DFT results

PBEsol predicts that zinc-blende AlAs [F-43m] (+0.5% uniaxial strain along [001]) has a hole effective mass m<sub>h</sub>* harmonically averaged over directions of 0.228 m_0, a G<sub>VRH</sub> of 39.57 GPa, an isotropic Young's modulus in the Voigt–Reuss–Hill (VRH) scheme of 100.3 GPa, a ΔE vs. the undeformed cell of 0.125 meV per atom and a uniaxial stress σ (positive in tension) of 0.364 GPa. In experiments on unstrained AlAs (F-43m), the shear modulus is 44 GPa and the Young's modulus is 116 GPa.
PBEsol gives PbHCl [P4/nmm] (on the lattice of PbFCl) a hole effective mass m<sub>h</sub>* harmonically averaged over directions of 0.402 m_0.